DFT results

r²SCAN+rVV10 gives AgReO$_2$F$_4$ (P$\bar{4}$2$_1$m, No. 113) an E$_{exf}$ of 17.9 meV/Å², an exfoliation energy of 27 meV/atom and a single-layer ionization energy (IE) of 7.63 eV.

r²SCAN+rVV10 predicts that FeNbS5 (P21/m) has an E$_{exf}$ of 24.7 meV/Å², an exfoliation energy of 61 meV/atom, a single-layer electronic density of states at the Fermi energy of 0.36 per eV per atom, a work function of the layer of 5.18 eV and a vertical distance between the top and bottom atoms of a layer of 7.16 Å.

r²SCAN+rVV10 gives MnGe$_2$S$_4$ (R$\bar{3}$m, No. 166) an E$_{exf}$ of 20.5 meV/Å² and an exfoliation energy E$_{exf}$ (dispersion term omitted) of 4.12 meV/Å².

rev-vdW-DF2 gives ZnRe$_2$O$_8$ (zinc perrhenate) (P$\bar{3}$m1, No. 164) an E$_{exf}$ of 20.5 meV/Å², a monolayer ionization potential of 8.98 eV, a net magnetic moment per unit area of a freestanding monolayer of 0 μB per nm², a theoretical monolayer E$_g$,dir − E$_g$ of 0.02 eV and a theoretical ΔE$_g$ (free-standing 1L − bulk) of 0.18 eV.

r²SCAN+rVV10 gives Mn3VTe8 (R-3m) an E$_{exf}$ of 23.4 meV/Å², an exfoliation energy of 98 meV/atom, an exfoliation energy from a more stable stacking of 25.1 meV/Å², a single-layer electronic density of states at the Fermi energy of 0.41 per eV per atom and a work function of the layer of 5.01 eV.

r²SCAN+rVV10 predicts that Ta$_5$Se$_{11}$ (Cmcm, No. 63) has an E$_{exf}$ of 27.2 meV/Å².

r²SCAN+rVV10 gives Ba$_2$P (Cmce, No. 64) an E$_{exf}$ of 34.6 meV/Å², an exfoliation energy of 215 meV/atom and an exfoliation energy from a more stable stacking of 34.8 meV/Å².

r²SCAN+rVV10 predicts that Ni$_2$Se (Cmcm, No. 63) has an E$_{exf}$ of 29.5 meV/Å², an exfoliation energy of 62 meV/atom, a single-layer electronic density of states at the Fermi energy of 0.66 per eV per atom, a work function of the layer of 4.87 eV and a monolayer total magnetic moment of 0.94 μB per formula unit.

r²SCAN+rVV10 predicts that SrEuI$_4$ (P2/m, No. 10) has an E$_{exf}$ of 9.6 meV/Å², an exfoliation energy of 62 meV/atom, a single-layer ionization energy (IE) of 4.27 eV and a monolayer electron affinity of 2.88 eV.

r²SCAN+rVV10 gives Ta$_2$WTe$_6$ (C2/m, No. 12) an E$_{exf}$ of 22.6 meV/Å², an exfoliation energy of 86 meV/atom, an exfoliation energy from a more stable stacking of 22.8 meV/Å², a single-layer electronic density of states at the Fermi energy of 0.29 per eV per atom and a single-layer band overlap of 0.13 eV.

r²SCAN+U+rVV10 gives Li$_2$MnI$_4$ (I$\bar{4}$2m, No. 121) an E$_{exf}$ of 10.2 meV/Å², an exfoliation energy of 69 meV/atom and a single-layer ionization energy (IE) of 6.81 eV.

r²SCAN+rVV10 gives Y$_2$GeCl$_2$ (P$\bar{3}$m1, No. 164) an E$_{exf}$ of 13.3 meV/Å², an exfoliation energy of 38 meV/atom, a single-layer ionization energy (IE) of 4.42 eV and a monolayer electron affinity of 4.08 eV.